Computed values

1. TiN(100) [Fm3̄m] covered by AlN(101̄0) [P6₃mc]: r²SCAN+rVV10 (remark: this method missed its lab check) ion-clamped dielectric constant of the film perpendicular to its plane 4.20
2. IrO₂(100) [P4₂/mnm] covered by LaAlO₃(101̄4) [R3̄c] (distorted by relaxation): r²SCAN+rVV10 (remark: this method missed its lab check) ion-clamped dielectric constant of the film perpendicular to its plane 4.42
3. Mo(110) [Im3̄m] covered by MgAl₂O₄(110) [Fd3̄m]: r²SCAN+rVV10 (remark: this method missed its lab check) ion-clamped dielectric constant of the film perpendicular to its plane 2.94
4. WN(101̄0) [P6̄m2] covered by BeO(112̄0) [P6₃mc]: r²SCAN+rVV10 (remark: this method missed its lab check) ion-clamped dielectric constant of the film perpendicular to its plane 2.95
5. Rh(110) [Fm3̄m] covered by Si₃N₄(101̄0) [P31c]: r²SCAN+rVV10 (remark: this method missed its lab check) ion-clamped dielectric constant of the film perpendicular to its plane 4.07
6. P4/nmm LaOF(001) on Fm-3m Pt(100): r²SCAN+rVV10 (remark: this method missed its lab check) ion-clamped dielectric constant of the film perpendicular to its plane 3.15
7. Pmc21 ScAlN2(110) on Im-3m W(110): r²SCAN+rVV10 (remark: this method missed its lab check) ion-clamped dielectric constant of the film perpendicular to its plane 5.37